Within DFT (r2SCAN), hafnium tantalum nitride (HfTaN2) (P-6m2, No. 187) is found to have a basal-plane ρλ of 19.78 10⁻¹⁶ Ω m² and a ρ × λ parallel to the c axis of 8.208 10⁻¹⁶ Ω m².
PtNiAl3 (P3m1) was studied in DFT (PBEsol), where its basal-plane ρλ equals 13.42 10⁻¹⁶ Ω m², its ρ × λ parallel to the c axis equals 23.64 10⁻¹⁶ Ω m², its ν (Hill average) equals 0.272, its aggregate compressional wave velocity VP equals 5.871 km/s, its polycrystalline transverse sound velocity equals 3.288 km/s and its ΘD (elastic) equals 444.4 K.
Within DFT (r2SCAN), L10 ZnPt (P4/mmm, No. 123) is found to have a basal-plane ρλ of 13.03 10⁻¹⁶ Ω m² and a ρ × λ parallel to the c axis of 8.063 10⁻¹⁶ Ω m².
Within DFT (PBE), Pt (Fm-3m) (+1.5% biaxial strain in the (001) plane) is found to have a basal-plane ρλ of 3.690 10⁻¹⁶ Ω m², a ρ × λ parallel to the c axis of 3.585 10⁻¹⁶ Ω m², an E_strain of 3.637 meV/atom and an average in-plane stress (σxx + σyy)/2 (tensile > 0) of 2.583 GPa.
Within DFT (PBEsol), rock-salt LuS (Fm-3m) (-0.75% biaxial strain in the (001) plane) is found to have a basal-plane ρλ of 8.980 10⁻¹⁶ Ω m², a ρ × λ parallel to the c axis of 9.149 10⁻¹⁶ Ω m², an E_strain of 2.094 meV/atom and an average in-plane stress (σxx + σyy)/2 (tensile > 0) of -2.426 GPa.
Ta (Im-3m) (+1% biaxial strain in the (001) plane) was studied in DFT (PBEsol), where its basal-plane ρλ equals 4.243 10⁻¹⁶ Ω m², its ρ × λ parallel to the c axis equals 4.015 10⁻¹⁶ Ω m², its E_strain equals 2.354 meV/atom and its average in-plane stress (σxx + σyy)/2 (tensile > 0) equals 2.288 GPa.
intermetallic AgLi (I41/amd, No. 141) was studied in DFT (PBEsol), where its basal-plane ρλ equals 11.99 10⁻¹⁶ Ω m² and its ρ × λ parallel to the c axis equals 8.253 10⁻¹⁶ Ω m².
Within DFT (r2SCAN), tungsten molybdenum nitride (WMoN) (R3m, No. 160) is found to have a basal-plane ρλ of 9.994 10⁻¹⁶ Ω m² and a ρ × λ parallel to the c axis of 14.31 10⁻¹⁶ Ω m².
Within DFT (PBEsol), HfWVC2 (R3m) is found to have a basal-plane ρλ of 15.38 10⁻¹⁶ Ω m², a ρ × λ parallel to the c axis of 15.50 10⁻¹⁶ Ω m², a ν (Hill average) of 0.246, an aggregate compressional wave velocity VP of 6.115 km/s, a polycrystalline transverse sound velocity of 3.550 km/s and a ΘD (elastic) of 515.2 K.
Within DFT (r2SCAN), barium nitride (Ba2N) (R-3m, No. 166) (under biaxial strain of +3% in the (0001) plane) is found to have a basal-plane ρλ of 26.91 10⁻¹⁶ Ω m² and a ρ × λ parallel to the c axis of 153.6 10⁻¹⁶ Ω m².
rock-salt ZrN (Fm-3m, No. 225) (under biaxial strain of -2% in the (001) plane) was studied in DFT (PBE), where its basal-plane ρλ equals 6.420 10⁻¹⁶ Ω m², its ρ × λ parallel to the c axis equals 6.739 10⁻¹⁶ Ω m², its E_strain equals 19.81 meV/atom and its average in-plane stress (σxx + σyy)/2 (tensile > 0) equals -13.58 GPa.
hexagonal close-packed Ti was studied in DFT (PBE), where its basal-plane ρλ equals 12.47 10⁻¹⁶ Ω m² and its ρ × λ parallel to the c axis equals 9.814 10⁻¹⁶ Ω m².
Within DFT (PBEsol), intermetallic TaCoNiAl (P4mm, No. 99) is found to have a basal-plane ρλ of 7.208 10⁻¹⁶ Ω m², a ρ × λ parallel to the c axis of 19.63 10⁻¹⁶ Ω m², a ν (Hill average) of 0.300, an aggregate compressional wave velocity VP of 5.608 km/s, a polycrystalline transverse sound velocity of 2.998 km/s and a ΘD (elastic) of 428.5 K.
Al (under biaxial strain of +1.6% in the (111) plane, other dimensions fixed) was studied in AM05, where its basal-plane ρλ equals 4.951 10⁻¹⁶ Ω m², its ρ × λ parallel to the c axis equals 5.076 10⁻¹⁶ Ω m², its E_strain equals 4.849 meV/atom and its average in-plane stress (σxx + σyy)/2 (tensile > 0) equals 2.968 GPa.
Within DFT (r2SCAN), ε-ZrH2 is found to have a basal-plane ρλ of 20.36 10⁻¹⁶ Ω m² and a ρ × λ parallel to the c axis of 19.02 10⁻¹⁶ Ω m².
intermetallic AuAg2In (P3m1, No. 156) was studied in DFT (r2SCAN), where its basal-plane ρλ equals 13.11 10⁻¹⁶ Ω m² and its ρ × λ parallel to the c axis equals 12.79 10⁻¹⁶ Ω m².
Within DFT (r2SCAN), NiAs-type PdTe (-3.6% [0001] uniaxial strain, lateral dimensions fixed) is found to have a basal-plane ρλ of 11.43 10⁻¹⁶ Ω m², a ρ × λ parallel to the c axis of 6.689 10⁻¹⁶ Ω m², an E_strain of 14.35 meV/atom and a σ_uniaxial (tensile > 0) of -6.217 GPa.
Mo (under biaxial strain of +1.6% in the (001) plane) was studied in PW91, where its basal-plane ρλ equals 6.239 10⁻¹⁶ Ω m², its ρ × λ parallel to the c axis equals 6.058 10⁻¹⁶ Ω m², its E_strain equals 12.35 meV/atom and its average in-plane stress (σxx + σyy)/2 (tensile > 0) equals 7.651 GPa.
intermetallic AuGa2 (Fm-3m, No. 225) (under biaxial strain of -1.5% in the (001) plane) was studied in DFT (PBEsol), where its basal-plane ρλ equals 11.05 10⁻¹⁶ Ω m², its ρ × λ parallel to the c axis equals 9.622 10⁻¹⁶ Ω m² and its average in-plane stress (σxx + σyy)/2 (tensile > 0) equals -1.226 GPa.
rock-salt LaS (Fm-3m) (+3% biaxial strain in the (001) plane) was studied in DFT (PBE), where its basal-plane ρλ equals 12.18 10⁻¹⁶ Ω m² and its ρ × λ parallel to the c axis equals 10.54 10⁻¹⁶ Ω m².
fluorite-type NbH2 (ε_[001] = +1.2%, uniaxial) was studied in RPBE, where its basal-plane ρλ equals 8.312 10⁻¹⁶ Ω m² and its ρ × λ parallel to the c axis equals 7.635 10⁻¹⁶ Ω m².
Within DFT (PBEsol), ordered Ta0.5Nb0.5Si (P-6m2, No. 187) is found to have a basal-plane ρλ of 12.18 10⁻¹⁶ Ω m² and a ρ × λ parallel to the c axis of 8.219 10⁻¹⁶ Ω m².
zirconium tungsten nitride (ZrWN) (P3m1, No. 156) (in the ZrWC lattice) was studied in DFT (r2SCAN), where its basal-plane ρλ equals 12.30 10⁻¹⁶ Ω m² and its ρ × λ parallel to the c axis equals 10.34 10⁻¹⁶ Ω m².
Within DFT (r2SCAN), hcp Mg (P63/mmc) is found to have a basal-plane ρλ of 11.10 10⁻¹⁶ Ω m² and a ρ × λ parallel to the c axis of 10.05 10⁻¹⁶ Ω m².
hcp Lu (under biaxial strain of +3% in the (0001) plane) was studied in DFT (r2SCAN), where its basal-plane ρλ equals 15.57 10⁻¹⁶ Ω m², its ρ × λ parallel to the c axis equals 6.283 10⁻¹⁶ Ω m², its E_strain equals 18.00 meV/atom and its average in-plane stress (σxx + σyy)/2 (tensile > 0) equals 3.177 GPa.
TiRuCN (P3m1) (on the lattice of TiNbCN) was studied in DFT (PBEsol), where its basal-plane ρλ equals 9.853 10⁻¹⁶ Ω m² and its ρ × λ parallel to the c axis equals 90.82 10⁻¹⁶ Ω m².
Within DFT (PBEsol), tantalum titanium carbide (TaTiC2) (P-4m2, No. 115) (in the TaSiC2 lattice) is found to have a basal-plane ρλ of 11.21 10⁻¹⁶ Ω m² and a ρ × λ parallel to the c axis of 13.54 10⁻¹⁶ Ω m².
Within DFT (PBE), CdI2-type PdTe2 (under biaxial strain of +1.6% in the (0001) plane) is found to have a basal-plane ρλ of 12.94 10⁻¹⁶ Ω m², a ρ × λ parallel to the c axis of 15.38 10⁻¹⁶ Ω m², an E_strain of 4.377 meV/atom and an average in-plane stress (σxx + σyy)/2 (tensile > 0) of 1.734 GPa.
MoRuRhAl (P4mm) (on the lattice of NbRuRhAl) was studied in DFT (PBEsol), where its basal-plane ρλ equals 8.051 10⁻¹⁶ Ω m² and its ρ × λ parallel to the c axis equals 11.19 10⁻¹⁶ Ω m².
Within DFT (PBEsol), vanadium tungsten nitride (VWN) (P4/nmm, No. 129) is found to have a basal-plane ρλ of 5.885 10⁻¹⁶ Ω m², a ρ × λ parallel to the c axis of 47.67 10⁻¹⁶ Ω m², a ν (Hill average) of 0.286, an aggregate compressional wave velocity VP of 6.537 km/s, a polycrystalline transverse sound velocity of 3.579 km/s and a ΘD (elastic) of 536.3 K.
gamma-AlTi (P4/mmm, No. 123) was studied in DFT (r2SCAN), where its basal-plane ρλ equals 8.545 10⁻¹⁶ Ω m² and its ρ × λ parallel to the c axis equals 10.81 10⁻¹⁶ Ω m².
intermetallic ZrTaAl2 (P4/mmm, No. 123) was studied in DFT (r2SCAN), where its basal-plane ρλ equals 11.34 10⁻¹⁶ Ω m², its ρ × λ parallel to the c axis equals 12.87 10⁻¹⁶ Ω m², its ν (Hill average) equals 0.279, its aggregate compressional wave velocity VP equals 5.486 km/s, its polycrystalline transverse sound velocity equals 3.039 km/s and its ΘD (elastic) equals 386.4 K.